First-principles data

FePdAs (P4/nmm), double counting: fixed, bands: r2scan, kelvin: 600 by r²SCAN+DMFT at 600 K with a fixed double counting -> relative DMFT spectral weight of the magnetic ions at the poorer gap edge (taken as 0 for no gap or a gap set by a wide band) 0.00 %
Sb2Se2Te (R-3m), +2% uniaxial strain along [0001] by DFT-LDA (remark: doubtful: the gap is so narrow that the bands may be crossed or inverted) -> calculated band gap 0.07 eV